Calculated properties

According to r²SCAN, calcium iridate (CaIrO3) (space group #63) has a constant-volume heat capacity at 50 K of 11.0 J/(mol K), a constant-volume heat capacity at 100 K of 36.0 J/(mol K), a constant-volume heat capacity at 200 K of 75.5 J/(mol K), a constant-volume heat capacity at 298 K of 96.0 J/(mol K), a constant-volume heat capacity at 600 K of 116.0 J/(mol K) and a constant-volume heat capacity at 1000 K of 121.5 J/(mol K).

At the r2SCAN+rVV10 level, AcHICl (space group R3m) shows a constant-volume heat capacity at 50 K of 37.2 J/(mol K), a constant-volume heat capacity at 100 K of 59.6 J/(mol K), a constant-volume heat capacity at 200 K of 72.4 J/(mol K), a constant-volume heat capacity at 298 K of 79.2 J/(mol K), a constant-volume heat capacity at 600 K of 91.2 J/(mol K) and a constant-volume heat capacity at 1000 K of 96.4 J/(mol K).

According to r²SCAN, MgNi3B2 (space group #181) has a constant-volume heat capacity at 50 K of 12.0 J/(mol K), a constant-volume heat capacity at 100 K of 48.0 J/(mol K), a constant-volume heat capacity at 200 K of 96.0 J/(mol K), a constant-volume heat capacity at 298 K of 118.8 J/(mol K), a constant-volume heat capacity at 600 K of 140.4 J/(mol K) and a constant-volume heat capacity at 1000 K of 146.4 J/(mol K).

According to r2SCAN+U, Ni2Ge3O8 (space group #12) has a constant-volume heat capacity at 50 K of 20 J/(mol K), a constant-volume heat capacity at 100 K of 74 J/(mol K), a constant-volume heat capacity at 200 K of 172 J/(mol K), a constant-volume heat capacity at 298 K of 231 J/(mol K), a constant-volume heat capacity at 600 K of 295 J/(mol K) and a constant-volume heat capacity at 1000 K of 313 J/(mol K).

At the r²SCAN level, Yb2Sn (space group #194) shows a constant-volume heat capacity at 50 K of 47.4 J/(mol K), a constant-volume heat capacity at 100 K of 65.7 J/(mol K), a constant-volume heat capacity at 200 K of 72.3 J/(mol K), a constant-volume heat capacity at 298 K of 73.8 J/(mol K), a constant-volume heat capacity at 600 K of 74.4 J/(mol K) and a constant-volume heat capacity at 1000 K of 74.7 J/(mol K).

At the r²SCAN level, erbium oxysulphide (Er2O2S) (space group #164) shows a constant-volume heat capacity at 50 K of 20.5 J/(mol K), a constant-volume heat capacity at 100 K of 51.0 J/(mol K), a constant-volume heat capacity at 200 K of 88.5 J/(mol K), a constant-volume heat capacity at 298 K of 104.5 J/(mol K), a constant-volume heat capacity at 600 K of 119.0 J/(mol K) and a constant-volume heat capacity at 1000 K of 122.5 J/(mol K).

In experiments on SrSiO3 (C2/c), the heat capacity is 21.16 cal/(mol K) (298 K). At the r²SCAN level, α-strontium metasilicate (SrSiO3) (space group #15) shows a constant-volume heat capacity at 50 K of 15.5 J/(mol K), a constant-volume heat capacity at 100 K of 40.5 J/(mol K), a constant-volume heat capacity at 200 K of 70.0 J/(mol K), a constant-volume heat capacity at 298 K of 87.0 J/(mol K), a constant-volume heat capacity at 600 K of 110.5 J/(mol K) and a constant-volume heat capacity at 1000 K of 119.0 J/(mol K).

According to r²SCAN, Sr2FeCrAsO3 (space group #129) has a constant-volume heat capacity at 50 K of 34.4 J/(mol K), a constant-volume heat capacity at 100 K of 90.4 J/(mol K), a constant-volume heat capacity at 200 K of 147.2 J/(mol K), a constant-volume heat capacity at 298 K of 170.4 J/(mol K), a constant-volume heat capacity at 600 K of 191.2 J/(mol K) and a constant-volume heat capacity at 1000 K of 196.0 J/(mol K).

According to r²SCAN, K2Ta4O11 (space group #167) has a constant-volume heat capacity at 50 K of 53 J/(mol K), a constant-volume heat capacity at 100 K of 139 J/(mol K), a constant-volume heat capacity at 200 K of 260 J/(mol K), a constant-volume heat capacity at 298 K of 325 J/(mol K), a constant-volume heat capacity at 600 K of 393 J/(mol K) and a constant-volume heat capacity at 1000 K of 411 J/(mol K).

At the r²SCAN level, SrGe3S4 (space group Pm) shows a constant-volume heat capacity at 50 K of 60.8 J/(mol K), a constant-volume heat capacity at 100 K of 123.2 J/(mol K), a constant-volume heat capacity at 200 K of 172.0 J/(mol K), a constant-volume heat capacity at 298 K of 186.4 J/(mol K), a constant-volume heat capacity at 600 K of 196.0 J/(mol K) and a constant-volume heat capacity at 1000 K of 198.4 J/(mol K).

At the r²SCAN level, K2Al2Si3O10 (space group #43) shows a constant-volume heat capacity at 50 K of 63 J/(mol K), a constant-volume heat capacity at 100 K of 126 J/(mol K), a constant-volume heat capacity at 200 K of 216 J/(mol K), a constant-volume heat capacity at 298 K of 279 J/(mol K), a constant-volume heat capacity at 600 K of 367 J/(mol K) and a constant-volume heat capacity at 1000 K of 401 J/(mol K).

Experimentally, In2O3 (Ia-3) has a heat capacity of 92 J/(mol K) (298.15 K). At the r²SCAN level, Rh2O3(III)-type diindium trioxide (In2O3) shows a constant-volume heat capacity at 50 K of 15.5 J/(mol K), a constant-volume heat capacity at 100 K of 42.0 J/(mol K), a constant-volume heat capacity at 200 K of 80.5 J/(mol K), a constant-volume heat capacity at 298 K of 99.5 J/(mol K), a constant-volume heat capacity at 600 K of 117.5 J/(mol K) and a constant-volume heat capacity at 1000 K of 122.0 J/(mol K).

According to r²SCAN, GdCuO3 (space group R-3c) has a constant-volume heat capacity at 50 K of 20.0 J/(mol K), a constant-volume heat capacity at 100 K of 45.5 J/(mol K), a constant-volume heat capacity at 200 K of 82.0 J/(mol K), a constant-volume heat capacity at 298 K of 100.0 J/(mol K), a constant-volume heat capacity at 600 K of 117.5 J/(mol K) and a constant-volume heat capacity at 1000 K of 122.0 J/(mol K).

At the r²SCAN level, thoreaulite (SnTa2O6) shows a constant-volume heat capacity at 50 K of 32.4 J/(mol K), a constant-volume heat capacity at 100 K of 78.3 J/(mol K), a constant-volume heat capacity at 200 K of 141.3 J/(mol K), a constant-volume heat capacity at 298 K of 173.7 J/(mol K), a constant-volume heat capacity at 600 K of 207.9 J/(mol K) and a constant-volume heat capacity at 1000 K of 217.8 J/(mol K).

According to r2SCAN+rVV10, Ag2In2TeSe3 (space group C2) has a constant-volume heat capacity at 50 K of 95.2 J/(mol K), a constant-volume heat capacity at 100 K of 152.8 J/(mol K), a constant-volume heat capacity at 200 K of 184.8 J/(mol K), a constant-volume heat capacity at 298 K of 192.8 J/(mol K), a constant-volume heat capacity at 600 K of 197.6 J/(mol K) and a constant-volume heat capacity at 1000 K of 199.2 J/(mol K).

At the r²SCAN level, CuAuAl2Se4 (space group #121) shows a constant-volume heat capacity at 50 K of 71.2 J/(mol K), a constant-volume heat capacity at 100 K of 124.0 J/(mol K), a constant-volume heat capacity at 200 K of 170.4 J/(mol K), a constant-volume heat capacity at 298 K of 184.8 J/(mol K), a constant-volume heat capacity at 600 K of 196.0 J/(mol K) and a constant-volume heat capacity at 1000 K of 198.4 J/(mol K).

At the r2SCAN+rVV10 level, galenobismutite (PbBi2S4) shows a constant-volume heat capacity at 50 K of 72.1 J/(mol K), a constant-volume heat capacity at 100 K of 122.5 J/(mol K), a constant-volume heat capacity at 200 K of 157.5 J/(mol K), a constant-volume heat capacity at 298 K of 166.6 J/(mol K), a constant-volume heat capacity at 600 K of 172.2 J/(mol K) and a constant-volume heat capacity at 1000 K of 173.6 J/(mol K).

According to r²SCAN, Y6Pt13Ga4 (space group #229) has a constant-volume heat capacity at 50 K of 246 J/(mol K), a constant-volume heat capacity at 100 K of 435 J/(mol K), a constant-volume heat capacity at 200 K of 531 J/(mol K), a constant-volume heat capacity at 298 K of 554 J/(mol K), a constant-volume heat capacity at 600 K of 568 J/(mol K) and a constant-volume heat capacity at 1000 K of 573 J/(mol K).

At the r²SCAN level, Co3Ga4 (space group #166) shows a constant-volume heat capacity at 50 K of 37.1 J/(mol K), a constant-volume heat capacity at 100 K of 101.5 J/(mol K), a constant-volume heat capacity at 200 K of 149.8 J/(mol K), a constant-volume heat capacity at 298 K of 162.4 J/(mol K), a constant-volume heat capacity at 600 K of 171.5 J/(mol K) and a constant-volume heat capacity at 1000 K of 173.6 J/(mol K).

At the r²SCAN level, SrPdCd2 (space group #63) shows a constant-volume heat capacity at 50 K of 56.0 J/(mol K), a constant-volume heat capacity at 100 K of 84.4 J/(mol K), a constant-volume heat capacity at 200 K of 95.6 J/(mol K), a constant-volume heat capacity at 298 K of 98.0 J/(mol K), a constant-volume heat capacity at 600 K of 99.2 J/(mol K) and a constant-volume heat capacity at 1000 K of 99.6 J/(mol K).

At the r²SCAN level, ordered Cu3Ta0.5Nb0.5S4 (space group #115) shows a constant-volume heat capacity at 50 K of 50.4 J/(mol K), a constant-volume heat capacity at 100 K of 108.0 J/(mol K), a constant-volume heat capacity at 200 K of 161.6 J/(mol K), a constant-volume heat capacity at 298 K of 180.0 J/(mol K), a constant-volume heat capacity at 600 K of 194.4 J/(mol K) and a constant-volume heat capacity at 1000 K of 197.6 J/(mol K).

According to r²SCAN, sillenite-type Bi12TiO20 has a constant-volume heat capacity at 50 K of 218 J/(mol K), a constant-volume heat capacity at 100 K of 393 J/(mol K), a constant-volume heat capacity at 200 K of 594 J/(mol K), a constant-volume heat capacity at 298 K of 690 J/(mol K), a constant-volume heat capacity at 600 K of 782 J/(mol K) and a constant-volume heat capacity at 1000 K of 808 J/(mol K).

At the r2SCAN+rVV10 level, SrGaAs (space group #62) shows a constant-volume heat capacity at 50 K of 29.4 J/(mol K), a constant-volume heat capacity at 100 K of 55.5 J/(mol K), a constant-volume heat capacity at 200 K of 69.0 J/(mol K), a constant-volume heat capacity at 298 K of 72.0 J/(mol K), a constant-volume heat capacity at 600 K of 74.1 J/(mol K) and a constant-volume heat capacity at 1000 K of 74.7 J/(mol K).

At the r2SCAN+U level, Na2BaCoV2O8 (space group #147) shows a constant-volume heat capacity at 50 K of 57 J/(mol K), a constant-volume heat capacity at 100 K of 141 J/(mol K), a constant-volume heat capacity at 200 K of 230 J/(mol K), a constant-volume heat capacity at 298 K of 272 J/(mol K), a constant-volume heat capacity at 600 K of 322 J/(mol K) and a constant-volume heat capacity at 1000 K of 339 J/(mol K).